DFT results

[r2SCAN+rVV10] C7H7ClCuNO2 [P2_1/c, monoclinic]: second-order elastic constant C44 = 12.3 GPa, second-order elastic constant C55 = 9.3 GPa, second-order elastic constant C66 = 5.8 GPa, second-order elastic constant C15 = 0.3 GPa, second-order elastic constant C25 = -7.1 GPa, second-order elastic constant C35 = -2.2 GPa
[r2SCAN] Mn1 Ni5 [Amm2, orthorhombic]: second-order elastic constant C44 = 86.4 GPa, second-order elastic constant C55 = 62.8 GPa, second-order elastic constant C66 = 72.0 GPa
[r2SCAN] Zr5NbC5 [C2/m]: second-order elastic constant C46 = 3.9 GPa
[r2SCAN] Sc3RhIn2AlGe2 [Amm2]: second-order elastic constant C11 = 171 GPa, second-order elastic constant C12 = 70.0 GPa, second-order elastic constant C13 = 68.4 GPa, second-order elastic constant C22 = 182 GPa, second-order elastic constant C23 = 60.0 GPa, second-order elastic constant C33 = 171 GPa
[r2SCAN] Al1 Pt2 Rh1 [Fmmm, orthorhombic]: second-order elastic constant C44 = 75.8 GPa, second-order elastic constant C55 = 97.8 GPa, second-order elastic constant C66 = 98.4 GPa
[r2SCAN] Ba6Sn2P [P21/c]: second-order elastic constant C11 = 23.6 GPa, second-order elastic constant C12 = 13.2 GPa, second-order elastic constant C13 = 11.7 GPa, second-order elastic constant C22 = 23.9 GPa, second-order elastic constant C23 = 12.1 GPa, second-order elastic constant C33 = 26.6 GPa
[r2SCAN] Bi1 Nb3 O24 P6 [R3, rhombohedral]: second-order elastic constant C11 = 104 GPa, second-order elastic constant C12 = 30.5 GPa, second-order elastic constant C13 = 41.4 GPa, second-order elastic constant C33 = 70.8 GPa, second-order elastic constant C44 = 45.0 GPa, second-order elastic constant C14 = -14.8 GPa
[r2SCAN] Ga2Si2O7 [C2/m] (remark: elastically unstable): second-order elastic constant C46 = -54.8 GPa